Calculated properties

* tetragonal Sr2TiNbO6 (I4/m): MACE-MPA-0 (machine-learned potential) cell volume V (20 atoms) 258.2 Å³
* Gd2O3 (Ia-3): vdW-DF2 cell volume V 1346 Å³, number of formula units Z 16
* tetragonal RbBaTeF (P4/nmm): DFT-PBEsol cell volume V 250.2 Å³, number of atoms in the cell 8, volume per atom 31.28 Å³
* monoclinic Lu2ThZrSb2 (C2/m): r2SCAN+rVV10 cell volume V (24 atoms) 632.9 Å³
* Ca2ScPuO6 (P21/c): r2SCAN+U cell volume V (Z = 2) 263.6 Å³
* monoclinic NbVW2O10 (C2): DFT-PBEsol cell volume V (28 atoms) 331.4 Å³, volume per atom 11.83 Å³
* AlN (F-43m): DFT-r2SCAN cell volume V (8 atoms) 83.44 Å³
* orthorhombic InAlSb2 (Pmc21): DFT (LDA) cell volume V 249.5 Å³, number of formula units Z 2
* B5N3P2 (Imm2): mBEEF cell volume V (Z = 2) 158.9 Å³
* orthorhombic Ba2Ni3Si5 (Ibam): DFT-r2SCAN cell volume V 796.8 Å³, number of atoms in the cell 40
* trigonal WMoRh3Al7 (P312): DFT-PBE cell volume V (12 atoms) 179.1 Å³
* trigonal Na6OTe2 (P-3m1): DFT-r2SCAN cell volume V (9 atoms) 209.2 Å³
* Cu3In (P63/mmc): PET-OMat-S (machine-learned potential) cell volume V 113.9 Å³, number of formula units Z 2
* monoclinic Ga3Al2AsSb4 (Cm): DFT-PBEsol cell volume V 550.8 Å³, number of formula units Z 2, volume per atom 27.54 Å³
* Sc5SiTe4 (I4/m): r2SCAN+rVV10 cell volume V (Z = 2) 488.0 Å³, volume per atom 24.40 Å³
* Mn2OsGa (F-43m): OFR2 cell volume V (Z = 4) 204.5 Å³, volume per atom 12.78 Å³
* trigonal MnBr2 (P-3m1): r2SCAN+rVV10 cell volume V (Z = 1) 79.41 Å³
* tetragonal Y2ScGaN4 (I4/mmm): DFT-PBE cell volume V 209.3 Å³, number of formula units Z 2
* rhombohedral ordered Mg0.75Zn0.25S0.75Te0.25 (R3m): HISS cell volume V (hexagonal axes) 578.6 Å³, number of atoms in the cell 24
* cubic TiRh7 (Fm-3m): GFN1-xTB (tight binding) cell volume V (Z = 4) 453.8 Å³, volume per atom 14.18 Å³
* tetragonal Cu2InSnSe4 (I-42m): r2SCAN+rVV10 cell volume V (Z = 2) 401.8 Å³, volume per atom 25.11 Å³
* cubic AgCu2Al (F-43m): DFT-PBE cell volume V (16 atoms) 227.0 Å³, volume per atom 14.19 Å³
* trigonal LiFeSTe (P3m1): DFT-PBE cell volume V 81.25 Å³, number of atoms in the cell 4
* PtIn4 (Im-3m): MS-B86bl cell volume V 251.0 Å³, number of atoms in the cell 10